With MACE-MPA-0 (machine-learned potential), we obtain for tin dioxide (SnO₂) (C2/m) a volume of the conventional unit cell (Z = 6) of 238.8 Å³ and a volume per atom of 13.26 Å³.

With r2SCAN meta-GGA, we obtain for Ru₂AlSi₂ (P3̄m1) a conventional cell volume (5 atoms) of 71.40 Å³.

Calculations on Hg₄ZnSSe₄ (R3m) with r2SCAN meta-GGA yield a volume of the unit cell (hexagonal axes) of 822.6 Å³ and a number of formula units Z of 3.

With r2SCAN meta-GGA, we obtain for K₂HgGeTe₄ (I4̄2m) a cell volume (16 atoms) of 543.8 Å³ and a volume per atom of 33.99 Å³.